Computed values

r2SCAN+rVV10 run on GdAlO₃ (001) (Pnma)/CsS (101) (Immm), fit 3 finished: work of separation = 0.726 J/m2, shortest interatomic distance across the interface = 2.79 Å, interface dipole barrier = 3.57 eV
r2SCAN+rVV10 run on BaPdS₂ (110) (Cmcm)/YBO₃ (100) (Cmcm) finished: work of separation = 1.21 J/m2, shortest interatomic distance across the interface = 2.53 Å, interface dipole barrier = -0.510 eV
r2SCAN+rVV10 run on rutile-type GeO₂ (101) with a Rh (111) overlayer (remark: this method failed a lab check: a work of adhesion's change between two substrates) finished: work of separation = 1.73 J/m2, work of adhesion Wad (at most 2γ_metal) = 1.73 J/m2, contact angle = 111 °
r2SCAN+rVV10 run on TiN(001) on Mo2N(101) (anti-anatase structure) finished: work of separation = 3.00 J/m2, work of adhesion Wad (at most 2γ_metal) = 3.00 J/m2, separation between the metal and substrate slabs = 1.94 Å
r2SCAN+rVV10 run on TiGe₂ (111) (Fddd)/Cr₅B₃ (112) (I4/mcm) finished: work of separation = 4.13 J/m2, shortest interatomic distance across the interface = 2.25 Å, contact potential difference (CPD) = -0.59 eV
r2SCAN+rVV10 run on YCu₅ (101̄0) (P6/mmm)/MoTe₂ (001) (P2₁/m) finished: work of separation = 1.43 J/m2, shortest interatomic distance across the interface = 2.52 Å, contact potential difference (CPD) = -1.29 eV
r2SCAN+rVV10 run on ZnO (101̄0) with a TiN (001) overlayer (remark: this method failed a lab check: a work of adhesion's change between two substrates) finished: work of separation = 1.33 J/m2, work of adhesion Wad (at most 2γ_metal) = 1.33 J/m2, contact angle = 105 °
r2SCAN+rVV10 run on BaF₂ (110) (Fm3̄m)/CuBSe₂ (110) (I4̄2d) finished: work of separation = 0.209 J/m2, shortest interatomic distance across the interface = 2.93 Å, interface dipole barrier = -0.0794 eV
r2SCAN+rVV10 run on F-43m GaAs(110) on P2/c GdTaO4(001) finished: work of separation = 0.601 J/m2, shortest interatomic distance across the interface = 1.94 Å, interface dipole barrier = 0.507 eV
r2SCAN+rVV10 run on CuAlSe₂ (110) (I4̄2d)/YF₃ (010) (Pnma) finished: work of separation = 0.454 J/m2, shortest interatomic distance across the interface = 1.72 Å, interface dipole barrier = 0.791 eV
r2SCAN+rVV10 run on ZrPtGe (100) (Pnma)/ScTaO₄ (111̄) (P2/c) (remark: this method failed a lab check: work of separation) finished: work of separation = 2.21 J/m2
r2SCAN+rVV10 run on RhSi (100) (P2₁3)/LaNi₂ (100) (Fd3̄m) finished: work of separation = 2.96 J/m2, shortest interatomic distance across the interface = 2.22 Å, contact potential difference (CPD) = 1.16 eV
r2SCAN+rVV10 run on CaO (100) (Fm3̄m)/ZnGeN₂ (010) (Pna2₁) finished: work of separation = 0.94 J/m2, shortest interatomic distance across the interface = 1.83 Å, interface dipole barrier = -1.93 eV
r2SCAN+rVV10 run on TaB₂ (0001) (P6/mmm)/ZrNi₃ (0001) (P6₃/mmc) finished: work of separation = 4.91 J/m2, shortest interatomic distance across the interface = 2.42 Å, contact potential difference (CPD) = 0.220 eV
r2SCAN+rVV10 run on CaMg₂As₂ (0001) (P3̄m1)/CaAgAs (101̄0) (P6̄2m) finished: work of separation = 1.33 J/m2, shortest interatomic distance across the interface = 2.60 Å, interface dipole barrier = -0.969 eV
r2SCAN+rVV10 run on LaSn₃ (110) (Pm3̄m)/AlTaO₄ (010) (Pbcn) (remark: this method failed a lab check: work of separation) finished: work of separation = 0.87 J/m2
r2SCAN+rVV10 run on Ga₂O₃ (101̄1) (R3̄c)/GeSe (100) (Pnma) finished: work of separation = 0.524 J/m2, shortest interatomic distance across the interface = 1.96 Å, interface dipole barrier = 0.435 eV
r2SCAN+rVV10 run on ZrS₃ (001) (P2₁/m)/RbSmSe₂ (101̄4) (R3̄m) finished: work of separation = 0.28 J/m2, shortest interatomic distance across the interface = 3.37 Å, interface dipole barrier = 0.09 eV
r2SCAN+rVV10 run on Pd (100) (Fm3̄m)/CrB₄ (101) (Pnnm) finished: work of separation = 3.92 J/m2, shortest interatomic distance across the interface = 2.11 Å, contact potential difference (CPD) = -0.15 eV
r2SCAN+rVV10 run on P4/nmm SrHCl(001) on Pnma LaAsTe(001) finished: work of separation = 0.528 J/m2, shortest interatomic distance across the interface = 2.95 Å, interface dipole barrier = -0.0269 eV
r2SCAN+rVV10 run on NiGe (011) (Pnma)/ScSb (100) (Fm3̄m) finished: work of separation = 1.17 J/m2, shortest interatomic distance across the interface = 2.59 Å, contact potential difference (CPD) = 0.51 eV
r2SCAN+rVV10 run on PtCoO₂ (0001) (R3̄m)/MgB₄ (100) (Pnma) (remark: this method failed a lab check: work of separation) finished: work of separation = 4.53 J/m2
r2SCAN+rVV10 run on Dy₂O₃ (110) (Ia3̄)/InP (110) (F4̄3m) finished: work of separation = 0.763 J/m2, shortest interatomic distance across the interface = 2.15 Å, interface dipole barrier = -1.72 eV
r2SCAN+rVV10 run on Ir (111) (Fm3̄m)/InBO₃ (101̄1) (R3̄c) (remark: this method failed a lab check: work of separation) finished: work of separation = 1.34 J/m2